A (010)-oriented surface of Ni₇Zn₃ [C2/m] (3.6 Å film) was studied in PBEsol+DMFT, where its linear specific heat coefficient γ equals 136.5 mJ/(mol K²).

W₂VSnSe₈ [P3m1] was studied in PBEsol+DMFT, where its linear specific heat coefficient γ equals 25.56 mJ/(mol K²).

Within r2SCAN+rVV10, K2CuP [Cmcm] is found to have a vib. entropy (50 K) of 20.8 J/(mol K), a vib. entropy (100 K) of 59.2 J/(mol K), a vib. entropy (200 K) of 115.6 J/(mol K), a vib. entropy (298 K) of 152.4 J/(mol K), a vib. entropy (600 K) of 220.0 J/(mol K) and a vib. entropy (1000 K) of 270.8 J/(mol K).

As measured, Mo (Im-3m) has a linear thermal expansion coefficient of 5.2 10⁻⁶/K (293 to 473 K), a Grüneisen parameter of 1.57 (293 K, from expansion), a heat capacity of 24.1 J/(mol K) and a standard entropy of 6.83 cal/(mol K) (298 K, low-temperature calorimetry). Within PBEsol, Mo [Fddd] is found to have a minimum optical phonon frequency ω_min at the Γ point (imaginary modes negative) of 136.8 cm^-1, an average linear thermal expansion coefficient at 300 K of 5.449 ppm/K, a Grüneisen constant γ at 300 K of 1.685, a heat capacity at constant pressure (300 K) of 24.18 J/(mol K) and an entropy (298.15 K) of 31.93 J/(mol K).

HfSiO₄ [I4₁/amd] was studied in harmonic phonons in HSE06 (as a correction to r2SCAN's), where its upper-to-lower edge frequency ratio of the lowest phonon band gap (HSE06, 1 if no gap) equals 1.02, its HSE06 zero-point energy equals 88.6 meV per atom, its vibrational entropy at 298 K (HSE06) equals 90.0 J/(mol K) and its heat capacity at 298 K in the harmonic approximation (HSE06) equals 99.0 J/(mol K).

CoNiCu3 [R3m] (double counting: fixed, bands: pbesol, kelvin: 600) was studied in PBEsol+DMFT at 600 K with a fixed double counting, where its DMFT magnetic-ion character of the band-edge states (lesser of the two edge values, 0 if there is no gap or a broad band defines it) equals 0.00 % and its electronic heat capacity coefficient by DMFT equals 48.5 mJ/(mol K²).

Within r²SCAN, La₁₄InAl [P4/mmm] is found to have an E_hull of 29 meV per atom, an E_coh of 3.95 eV per atom, a DOS at EF of 1.01 per eV per atom, a γ_band of 38.2 mJ/(mol K²) and a theoretical density of 6.24 g cm⁻³.

Pd2Al with Sn on 4 of 8 Al sites was studied in r²SCAN, where its volume change relative to the constituent elements equals -9.40 %, its formation energy equals -0.712 eV/atom and its ΔE vs. competing phases equals -0.0037 eV/atom.

Within r²SCAN, Y₃Pt₈In [R3m] is found to have an E_hull of 30 meV per atom, an E_coh of 6.05 eV per atom, a DOS at EF of 0.69 per eV per atom, a γ_band of 19.4 mJ/(mol K²), a theoretical density of 14.53 g cm⁻³ and a SOC-corrected formation energy of -1.015 eV per atom.

Ag3OsBr8 [C222] was studied in r2SCAN+rVV10, where its E_hull equals 22 meV per atom, its E_coh equals 2.80 eV per atom, its DOS at EF equals 0.35 per eV per atom, its γ_band equals 9.8 mJ/(mol K²), its theoretical density equals 5.76 g cm⁻³ and its SOC-corrected formation energy equals -0.306 eV per atom.

ThCoGa [P6̄2m] was studied in r²SCAN, where its E_hull equals 25 meV per atom, its E_coh equals 4.95 eV per atom, its DOS at EF equals 0.66 per eV per atom, its γ_band equals 4.68 mJ/(mol K²), its theoretical density equals 10.77 g cm⁻³ and its SOC-corrected formation energy equals -0.460 eV per atom.

TbCuPb [P63mc] was studied in r²SCAN (remark: 4f levels left out), where its E_hull equals 27 meV per atom, its DOS at EF equals 0.12 per eV per atom, its γ_band equals 0.87 mJ/(mol K²), its theoretical density equals 10.61 g cm⁻³ and its SOC-corrected formation energy equals -0.527 eV per atom.

Within r2SCAN+rVV10, K₃TlCe₃S₈ [R3̄m] is found to have an E_hull of 71 meV per atom, an E_coh of 4.57 eV per atom, a DOS at EF of 1.07 per eV per atom, a γ_band of 37.6 mJ/(mol K²), a theoretical density of 3.89 g cm⁻³ and a SOC-corrected formation energy of -1.714 eV per atom.

Within r²SCAN, Ti₂NbCu₂Zn₂ [C2/m] is found to have an E_hull of 77 meV per atom, an E_coh of 3.90 eV per atom, a DOS at EF of 0.56 per eV per atom, a γ_band of 9.31 mJ/(mol K²) and a theoretical density of 7.28 g cm⁻³.

Within r²SCAN, La₂RhAu₃Al₄ [P4̄m2] is found to have an E_hull of 51 meV per atom, an E_coh of 4.64 eV per atom, a DOS at EF of 0.58 per eV per atom, a γ_band of 13.6 mJ/(mol K²), a theoretical density of 8.84 g cm⁻³ and a SOC-corrected formation energy of -0.873 eV per atom.